{"formula": "LaGeSb", "sg": "Cmcm", "xc": "r2SCAN+rVV10", "colour parameter L*": 74, "color coordinate a*": 1, "CIE b*": 2, "CIELAB chroma": 2}